When the point defect Br_Se in germanium(IV) selenide (GeSe₂) (Fdd2) (crystallographic site 16b, atomic coordinates (0.09, 0.23, 0.09)) is calculated with r2SCAN+rVV10 with HSE06 band edges, the (+1/0) CTL above the VBM is 1.30 eV, the (+1/0) CTL below the CBM is 1.18 eV, the (0/-1) CTL above the VBM is 1.49 eV and the (0/-1) CTL below the CBM is 1.00 eV. When Ge on Bi's site in Bi4Ge3O12 (I-43d) is calculated with HSE06 (remark: further charges may be stable), the (+1/-1) CTL above the VBM is 2.22 eV and the (+1/-1) CTL below the CBM is 2.74 eV.